DFT results

| Formula | Symmetry | Functional | Onset of direct absorption at 1 per μm [eV] | Computed onset above band gap [eV] | Onset of direct absorption at 10 per μm [eV] | Direct absorption at 589 nm [per μm] | Efficiency of an ideal solar cell 0.5 μm thick by direct absorption [%] |
|---|---|---|---|---|---|---|---|
| PaNa₃O₄ | No. 69 | r2SCAN shifted to the HSE06 gap + spin-orbit coupling | 5.19 | 0.37 | 6.22 | 0.00 | 0.0 |